[r2SCAN] monoclinic PtPd₃Sb (C2/m, no. 12): plasma frequency = 4.51 eV, rms Fermi velocity = 5.07 ×10⁵ m/s, resistivity times mean free path = 13.5 ×10⁻¹⁶ Ω m², lowest plasma frequency = 3.41 eV, highest plasma frequency = 4.99 eV, resistivity times mean free path along best axis = 11.5 ×10⁻¹⁶ Ω m²
[r2SCAN] orthorhombic RuLa₃ (Pnma, no. 62): plasma frequency = 1.74 eV, rms Fermi velocity = 1.88 ×10⁵ m/s, resistivity times mean free path = 33.5 ×10⁻¹⁶ Ω m², lowest plasma frequency = 1.63 eV, highest plasma frequency = 1.84 eV, resistivity times mean free path along best axis = 29.0 ×10⁻¹⁶ Ω m²
[r2SCAN] La2Rh3IrGa4 (P-4m2): plasma frequency = 3.70 eV, rms Fermi velocity = 4.74 ×10⁵ m/s, resistivity times mean free path = 17.6 ×10⁻¹⁶ Ω m², lowest plasma frequency = 2.74 eV, highest plasma frequency = 4.10 eV, resistivity times mean free path along best axis = 14.4 ×10⁻¹⁶ Ω m²
[r2SCAN] orthorhombic ordered Ba₀.₅Ca₀.₅Si (Pmc2₁, no. 26): plasma frequency = 1.73 eV, rms Fermi velocity = 2.85 ×10⁵ m/s, resistivity times mean free path = 59.5 ×10⁻¹⁶ Ω m², lowest plasma frequency = 1.16 eV, highest plasma frequency = 2.26 eV, resistivity times mean free path along best axis = 42.1 ×10⁻¹⁶ Ω m²
[r2SCAN] BaAg2Al3 (P6/mmm): plasma frequency = 5.02 eV, rms Fermi velocity = 8.04 ×10⁵ m/s, resistivity times mean free path = 16.4 ×10⁻¹⁶ Ω m², lowest plasma frequency = 4.93 eV, highest plasma frequency = 5.20 eV, resistivity times mean free path along best axis = 16.1 ×10⁻¹⁶ Ω m²
[r2SCAN] BaZnAl2 (R-3m): plasma frequency = 4.16 eV, rms Fermi velocity = 5.44 ×10⁵ m/s, resistivity times mean free path = 17.5 ×10⁻¹⁶ Ω m², lowest plasma frequency = 3.42 eV, highest plasma frequency = 4.48 eV, resistivity times mean free path along best axis = 15.9 ×10⁻¹⁶ Ω m²
[r2SCAN] monoclinic InPt₂PdBa₈ (P2/m, no. 10): plasma frequency = 1.72 eV, rms Fermi velocity = 3.28 ×10⁵ m/s, resistivity times mean free path = 56.3 ×10⁻¹⁶ Ω m², lowest plasma frequency = 1.48 eV, highest plasma frequency = 1.89 eV, resistivity times mean free path along best axis = 48.1 ×10⁻¹⁶ Ω m²
[r2SCAN] Zn8Si (I4/mmm): plasma frequency = 10.03 eV, rms Fermi velocity = 14.4 ×10⁵ m/s, resistivity times mean free path = 7.29 ×10⁻¹⁶ Ω m², lowest plasma frequency = 9.80 eV, highest plasma frequency = 10.47 eV, resistivity times mean free path along best axis = 6.58 ×10⁻¹⁶ Ω m²
[r2SCAN] orthorhombic CoMgSi₂ (Cmcm, no. 63): plasma frequency = 4.74 eV, rms Fermi velocity = 5.93 ×10⁵ m/s, resistivity times mean free path = 13.9 ×10⁻¹⁶ Ω m², lowest plasma frequency = 3.71 eV, highest plasma frequency = 5.48 eV, resistivity times mean free path along best axis = 10.4 ×10⁻¹⁶ Ω m²
[r2SCAN] orthorhombic Rh₆WMg₅ (Immm, no. 71): plasma frequency = 3.99 eV, rms Fermi velocity = 5.20 ×10⁵ m/s, resistivity times mean free path = 16.8 ×10⁻¹⁶ Ω m², lowest plasma frequency = 3.36 eV, highest plasma frequency = 4.39 eV, resistivity times mean free path along best axis = 13.7 ×10⁻¹⁶ Ω m²
[r2SCAN] tetragonal SnIn₆Ba (P4/mmm, no. 123): plasma frequency = 4.84 eV, rms Fermi velocity = 8.35 ×10⁵ m/s, resistivity times mean free path = 19.3 ×10⁻¹⁶ Ω m², lowest plasma frequency = 2.34 eV, highest plasma frequency = 5.69 eV, resistivity times mean free path along best axis = 14.6 ×10⁻¹⁶ Ω m²
[r2SCAN] tetragonal PtRuMn₆ (P4/mmm, no. 123): plasma frequency = 3.87 eV, rms Fermi velocity = 4.46 ×10⁵ m/s, resistivity times mean free path = 15.3 ×10⁻¹⁶ Ω m², lowest plasma frequency = 2.88 eV, highest plasma frequency = 4.28 eV, resistivity times mean free path along best axis = 12.7 ×10⁻¹⁶ Ω m²
[r2SCAN] monoclinic Zn₃Mn₂Cr₄C₃ (C2/c, no. 15): plasma frequency = 1.86 eV, rms Fermi velocity = 1.86 ×10⁵ m/s, resistivity times mean free path = 31.7 ×10⁻¹⁶ Ω m², lowest plasma frequency = 0.92 eV, highest plasma frequency = 2.21 eV, resistivity times mean free path along best axis = 23.5 ×10⁻¹⁶ Ω m²
[r2SCAN] La2ScHfP4 (P2/m): plasma frequency = 3.86 eV, rms Fermi velocity = 7.58 ×10⁵ m/s, resistivity times mean free path = 25.2 ×10⁻¹⁶ Ω m², lowest plasma frequency = 3.77 eV, highest plasma frequency = 3.93 eV, resistivity times mean free path along best axis = 24.5 ×10⁻¹⁶ Ω m²
[r2SCAN] orthorhombic Au₁₀LaCa (Pmmm, no. 47): plasma frequency = 5.03 eV, rms Fermi velocity = 7.18 ×10⁵ m/s, resistivity times mean free path = 15.1 ×10⁻¹⁶ Ω m², lowest plasma frequency = 3.65 eV, highest plasma frequency = 6.81 eV, resistivity times mean free path along best axis = 8.92 ×10⁻¹⁶ Ω m²
[r2SCAN] tetragonal Sn₃Ca₅ (I4/mcm, no. 140): plasma frequency = 0.93 eV, rms Fermi velocity = 2.15 ×10⁵ m/s, resistivity times mean free path = 145 ×10⁻¹⁶ Ω m², lowest plasma frequency = 0.92 eV, highest plasma frequency = 0.95 eV, resistivity times mean free path along best axis = 121 ×10⁻¹⁶ Ω m²
[r2SCAN] MgRh2Pt8 (C2/m): plasma frequency = 3.73 eV, rms Fermi velocity = 2.53 ×10⁵ m/s, resistivity times mean free path = 10.2 ×10⁻¹⁶ Ω m², lowest plasma frequency = 3.36 eV, highest plasma frequency = 4.22 eV, resistivity times mean free path along best axis = 8.01 ×10⁻¹⁶ Ω m²
[r2SCAN] orthorhombic TiMg₅ (Pmma, no. 51): plasma frequency = 3.09 eV, rms Fermi velocity = 4.63 ×10⁵ m/s, resistivity times mean free path = 26.2 ×10⁻¹⁶ Ω m², lowest plasma frequency = 2.30 eV, highest plasma frequency = 3.47 eV, resistivity times mean free path along best axis = 21.3 ×10⁻¹⁶ Ω m²
[r²SCAN+rVV10] monoclinic HgAg₃Cl₆ (P2₁/c, no. 14): plasma frequency = 1.31 eV, rms Fermi velocity = 1.69 ×10⁵ m/s, resistivity times mean free path = 50.5 ×10⁻¹⁶ Ω m², lowest plasma frequency = 0.41 eV, highest plasma frequency = 2.12 eV, resistivity times mean free path along best axis = 19.8 ×10⁻¹⁶ Ω m²
[r2SCAN] hexagonal ZnCuLa (P6̄2m, no. 189): plasma frequency = 3.80 eV, rms Fermi velocity = 3.74 ×10⁵ m/s, resistivity times mean free path = 13.7 ×10⁻¹⁶ Ω m², lowest plasma frequency = 3.24 eV, highest plasma frequency = 4.71 eV, resistivity times mean free path along best axis = 9.37 ×10⁻¹⁶ Ω m²
[r2SCAN] orthorhombic SnCuPd₂ (Pmmn, no. 59): plasma frequency = 6.91 eV, rms Fermi velocity = 8.40 ×10⁵ m/s, resistivity times mean free path = 9.58 ×10⁻¹⁶ Ω m², lowest plasma frequency = 5.43 eV, highest plasma frequency = 7.74 eV, resistivity times mean free path along best axis = 7.92 ×10⁻¹⁶ Ω m²
[r2SCAN] hexagonal Zn₃Cu₂Ce (P6/mmm, no. 191): plasma frequency = 4.21 eV, rms Fermi velocity = 4.30 ×10⁵ m/s, resistivity times mean free path = 13.2 ×10⁻¹⁶ Ω m², lowest plasma frequency = 4.05 eV, highest plasma frequency = 4.53 eV, resistivity times mean free path along best axis = 12.2 ×10⁻¹⁶ Ω m²
[r2SCAN] orthorhombic Ni₁₀SrP₆ (Cmce, no. 64): plasma frequency = 1.84 eV, rms Fermi velocity = 1.70 ×10⁵ m/s, resistivity times mean free path = 27.5 ×10⁻¹⁶ Ω m², lowest plasma frequency = 1.51 eV, highest plasma frequency = 2.17 eV, resistivity times mean free path along best axis = 21.7 ×10⁻¹⁶ Ω m²
[r2SCAN] hexagonal Cr₂As (P6̄2m, no. 189): plasma frequency = 2.95 eV, rms Fermi velocity = 3.66 ×10⁵ m/s, resistivity times mean free path = 23.1 ×10⁻¹⁶ Ω m², lowest plasma frequency = 1.58 eV, highest plasma frequency = 4.61 eV, resistivity times mean free path along best axis = 10.7 ×10⁻¹⁶ Ω m²
[r2SCAN] Ca3GeN (Pm-3m): plasma frequency = 2.92 eV, rms Fermi velocity = 3.50 ×10⁵ m/s, resistivity times mean free path = 22.0 ×10⁻¹⁶ Ω m², spin polarisation of current = -30 %
[r2SCAN] orthorhombic Ga₂Zn₃La₃ (Cmcm, no. 63): plasma frequency = 2.38 eV, rms Fermi velocity = 2.91 ×10⁵ m/s, resistivity times mean free path = 27.3 ×10⁻¹⁶ Ω m², lowest plasma frequency = 2.18 eV, highest plasma frequency = 2.66 eV, resistivity times mean free path along best axis = 24.8 ×10⁻¹⁶ Ω m²
[r2SCAN] tetragonal RhRuLaAs₂ (I4̄m2, no. 119): plasma frequency = 3.63 eV, rms Fermi velocity = 4.76 ×10⁵ m/s, resistivity times mean free path = 19.5 ×10⁻¹⁶ Ω m², lowest plasma frequency = 3.50 eV, highest plasma frequency = 3.89 eV, resistivity times mean free path along best axis = 16.1 ×10⁻¹⁶ Ω m²
[r2SCAN] tetragonal Cu₂Zr₂GeSiAs₂ (P4̄m2, no. 115): plasma frequency = 3.18 eV, rms Fermi velocity = 6.75 ×10⁵ m/s, resistivity times mean free path = 34.5 ×10⁻¹⁶ Ω m², lowest plasma frequency = 1.95 eV, highest plasma frequency = 3.65 eV, resistivity times mean free path along best axis = 27.5 ×10⁻¹⁶ Ω m²
[r2SCAN] Mg16RhAl12 (R3m): plasma frequency = 3.50 eV, rms Fermi velocity = 5.15 ×10⁵ m/s, resistivity times mean free path = 22.6 ×10⁻¹⁶ Ω m², lowest plasma frequency = 3.38 eV, highest plasma frequency = 3.55 eV, resistivity times mean free path along best axis = 22.5 ×10⁻¹⁶ Ω m²
[r2SCAN] Ca2ScRh4Sb3 (P-4m2): plasma frequency = 2.65 eV, rms Fermi velocity = 3.28 ×10⁵ m/s, resistivity times mean free path = 25.3 ×10⁻¹⁶ Ω m², lowest plasma frequency = 2.64 eV, highest plasma frequency = 2.67 eV, resistivity times mean free path along best axis = 25.2 ×10⁻¹⁶ Ω m²
[r2SCAN] tetragonal InRh₄Y₃ (P4/mmm, no. 123): plasma frequency = 3.34 eV, rms Fermi velocity = 4.32 ×10⁵ m/s, resistivity times mean free path = 22.0 ×10⁻¹⁶ Ω m², lowest plasma frequency = 3.11 eV, highest plasma frequency = 3.78 eV, resistivity times mean free path along best axis = 19.8 ×10⁻¹⁶ Ω m²
[r²SCAN+rVV10] monoclinic AuCuBa₃ (C2/m, no. 12): plasma frequency = 1.93 eV, rms Fermi velocity = 2.69 ×10⁵ m/s, resistivity times mean free path = 39.3 ×10⁻¹⁶ Ω m², lowest plasma frequency = 1.57 eV, highest plasma frequency = 2.17 eV, resistivity times mean free path along best axis = 32.8 ×10⁻¹⁶ Ω m²